DFT results

Formula	Space group	System	Theory	Remark	Result	experiment
Ba3Rh2MoO9	P6_3/mmc	-	r2SCAN	-	vibrational contribution to the free energy at 50 K 60 meV atom⁻¹; vibrational contribution to the free energy at 100 K 58 meV atom⁻¹; vibrational contribution to the free energy at 200 K 46 meV atom⁻¹; vibrational contribution to the free energy at 298 K 27 meV atom⁻¹; vibrational contribution to the free energy at 600 K -70 meV atom⁻¹; vibrational contribution to the free energy at 1000 K -254 meV atom⁻¹	-
NiPtP	P2_1/m	-	r2SCAN	-	average QTAIM atomic volume of Ni 9.9 Å^3; average QTAIM atomic volume of Pt 17.0 Å^3; average QTAIM atomic volume of P 12.5 Å^3	-
YWN3	Cmcm	-	r2SCAN	-	E above hull 28 meV atom⁻¹; cohesive energy 6.49 eV atom⁻¹; ρ_calc 7.67 g cm⁻³; DFT+SOC formation energy -1.183 eV atom⁻¹	-
Y2PdPt	P2_1/m	-	r2SCAN	-	interband imaginary permittivity ε″ at 0.5 eV 45; interband imaginary permittivity ε″ at 0.75 eV 45; interband imaginary permittivity ε″ at 1 eV 33; interband imaginary permittivity ε″ at 1.25 eV 26; interband imaginary permittivity ε″ at 1.5 eV 17; interband imaginary permittivity ε″ at 2 eV 13	-
HfTiNbAu	P4mm	-	HSE06	-	formation energy per atom -0.23 eV atom⁻¹	-
NH4Cu(HSeO3)2Cl	Pnma	-	r2SCAN	has imaginary modes	highest phonon frequency ω_max 3417 1/cm; highest zone-centre LO frequency 3417 1/cm	-
pyrochlore yttrium dititanate	-	(100)-oriented surface, outermost layer half a plane of Y2Ti2, subsurface O	r2SCAN	-	Δz of surface Y (positive away from the slab center) 0.01 Å; Δz of surface Ti (positive away from the slab center) -0.48 Å	-
Na2ZnO2	P2_1/c	-	r2SCAN	-	formation energy per atom -1.54 eV atom⁻¹	Na2ZnO2 (phase not stated): formation enthalpy -188 kcal/mol (298 K)
Na4CuAuP2	C2/m	-	HSE06	-	calculated Eg^dir 1.14 eV; calculated band gap with SOC 0.99 eV; calculated direct gap Eg,dir with spin-orbit coupling included 1.10 eV	-
GeSi2	R-3m	-	r²SCAN, Reuss's bound at 300 K	-	BR (300 K, r2SCAN) 86.6 GPa	-
ScZrFe4	F-43m	-	r2SCAN	-	shear elastic modulus 81 GPa; E 201 GPa	-
BaCF	C2/m	(001)-oriented surface, outermost layer F, subsurface Ba, from the bulk band edges	HSE06	-	surface ionization energy 5.47 eV	-
BaSc2O4	Pnma	-	r2SCAN	-	mean net atomic charge of Ba from Bader analysis 1.51 e; mean net atomic charge of Sc from Bader analysis 2.08 e; mean net atomic charge of O from Bader analysis -1.42 e	-
Nb6Ru5Pt	C2/m	-	r2SCAN	-	plasma energy ħω_p 3.60 eV; RMS Fermi velocity 3.31 ×10⁵ m/s; ρλ 14.5 ×10⁻¹⁶ Ω m²; min. plasma freq. 3.01 eV; largest principal value of ωp 3.93 eV; resistivity–mean free path product along the best axis 13.0 ×10⁻¹⁶ Ω m²	-
RbTlSiS3	C2/m	-	r²SCAN+rVV10	-	average QTAIM atomic volume of Rb 28.1 Å^3; average QTAIM atomic volume of Tl 31.5 Å^3; average QTAIM atomic volume of Si 5.8 Å^3; average QTAIM atomic volume of S 33.6 Å^3	-
Hf4SbN4Te	P2/m	(111)-oriented surface	r2SCAN	-	electron work function 4.50 eV	-